DFT (r2SCAN) predicts that Al1 Hg1 Sr1 [Imm2, #44] has a Vzz(Al) of 0.60 ×10²¹ V/m², a ηQ(Al) of 0.40, a size of the Al NMR quadrupolar coupling CQ of 2.13 MHz and an Al NQR frequency ν_NQR (highest line) of 0.619 MHz.
DFT (r2SCAN) gives Hf6In5Sb [Cmmm] a Vzz(Sb) of -13.9 ×10²¹ V/m², a ηQ(Sb) of 0.37, a size of the Sb NMR quadrupolar coupling CQ of 182 MHz and a Sb NQR frequency ν_NQR (highest line) of 53.2 MHz.
DFT (r2SCAN) gives Mn2 Rh1 S4 [P4122, #91] a Vzz(Rh) of -1.93 ×10²¹ V/m² and a ηQ(Rh) of 0.17.
DFT (r2SCAN) predicts that Cr1 Fe1 Rb1 S3 [P21/m, #11] has a Vzz(Cr) of 0.92 ×10²¹ V/m², a ηQ(Cr) of 0.82, a size of the Cr NMR quadrupolar coupling CQ of 3.33 MHz and a Cr NQR frequency ν_NQR (highest line) of 1.84 MHz.
r2SCAN+U gives Ca1 O7 Si2 V1 [C2, #5] a Vzz(Ca) of 5.15 ×10²¹ V/m², a ηQ(Ca) of 0.68, a size of the Ca NMR quadrupolar coupling CQ of 5.08 MHz, a Ca NQR frequency ν_NQR (highest line) of 1.04 MHz, a Vzz(V) of 4.08 ×10²¹ V/m² and a ηQ(V) of 0.12.
r2SCAN+rVV10 gives Br5 La1 Na1 Rb1 [C2/c, #15] a Vzz(Rb) of -3.78 ×10²¹ V/m², a ηQ(Rb) of 0.58, a size of the Rb NMR quadrupolar coupling CQ of 12.2 MHz, a Rb NQR frequency ν_NQR (highest line) of 6.43 MHz, a Vzz(Na) of 0.50 ×10²¹ V/m² and a ηQ(Na) of 0.50.
DFT (r2SCAN) predicts that Bi1 Cu2 Pd5 Sr2 [P4/mbm, #127] has a Vzz(Sr) of -3.04 ×10²¹ V/m², a ηQ(Sr) of 0.99, a size of the Sr NMR quadrupolar coupling CQ of 22.4 MHz, a Sr NQR frequency ν_NQR (highest line) of 3.43 MHz, a Vzz(Cu) of -6.10 ×10²¹ V/m² and a ηQ(Cu) of 0.46.
DFT (r2SCAN) gives In1 Ir2 Sr2 [Immm, #71] a Vzz(Sr) of -8.24 ×10²¹ V/m², a ηQ(Sr) of 0.48, a size of the Sr NMR quadrupolar coupling CQ of 60.7 MHz, a Sr NQR frequency ν_NQR (highest line) of 9.93 MHz, a Vzz(In) of 22.9 ×10²¹ V/m² and a ηQ(In) of 0.39.
DFT (r2SCAN) gives Cd1 Np1 O6 Sc1 [P-31c, #163] a Vzz(Cd) of 1.94 ×10²¹ V/m², a ηQ(Cd) of 0.00, a Vzz(Sc) of 2.85 ×10²¹ V/m², a ηQ(Sc) of 0.00, a size of the Sc NMR quadrupolar coupling CQ of 15.2 MHz and a Sc NQR frequency ν_NQR (highest line) of 3.25 MHz.
DFT (r2SCAN) predicts that Be2 F6 Li1 Na1 [C2/c, #15] has a Vzz(Na) of 0.77 ×10²¹ V/m², a ηQ(Na) of 0.25, a size of the Na NMR quadrupolar coupling CQ of 1.94 MHz, a Na NQR frequency ν_NQR (highest line) of 0.979 MHz, a Vzz(Li) of -0.189 ×10²¹ V/m² and a ηQ(Li) of 0.12.
DFT (r2SCAN) predicts that Pt4 Sn3 Sr2 Y1 [P-4m2, #115] has a Vzz(Sr) of 2.13 ×10²¹ V/m², a ηQ(Sr) of 0.10, a size of the Sr NMR quadrupolar coupling CQ of 15.7 MHz, a Sr NQR frequency ν_NQR (highest line) of 2.62 MHz, a Vzz(Y) of 7.41 ×10²¹ V/m² and a ηQ(Y) of 0.00.
DFT (r2SCAN) predicts that K2 Mg2 Nb4 O13 [C2/m, #12] has a Vzz(K) of 2.06 ×10²¹ V/m², a ηQ(K) of 0.81, a size of the K NMR quadrupolar coupling CQ of 3.01 MHz, a K NQR frequency ν_NQR (highest line) of 1.66 MHz, a Vzz(Mg) of -1.10 ×10²¹ V/m² and a ηQ(Mg) of 0.71.